First-principles data

A defect pair of substitutional Mg on the Ga site and substitutional Sn on the Ga site (Mg_Ga–Sn_Ga) in monoclinic Ga2O3 was studied in HSE, where its E_bind (Fermi level at the host's own trapped hole's level, positive = bound) equals 0.03 eV, its E_bind (EF at midgap, positive = bound) equals 0.48 eV, its E_bind (EF at the CBM, positive = bound) equals 0.48 eV and its E_bind (neutral defects, positive = bound) equals 3.87 eV.